| formula | space group | method | result |
|---|---|---|---|
| Sr3MoO6 | R-3, rhombohedral | r²SCAN | E_hull 27 meV per atom; cohesive energy (E_coh) 5.65 eV/atom; mass per unit volume 4.74 g/cm³ |
| Ba4AsCl5 | Immm, orthorhombic | r²SCAN+rVV10 | E_hull 50 meV per atom; cohesive energy (E_coh) 4.43 eV/atom; mass per unit volume 3.71 g/cm³ |
| (HBr)(HI) | Cm, monoclinic | r²SCAN+rVV10 | E_hull 11 meV per atom; cohesive energy (E_coh) 2.02 eV/atom; mass per unit volume 3.47 g/cm³; formation energy with SOC -0.115 eV/atom |
| C10H8F2O2 | P-1, triclinic | r²SCAN+rVV10 | E_hull 505 meV per atom; cohesive energy (E_coh) 4.84 eV/atom; mass per unit volume 1.72 g/cm³ |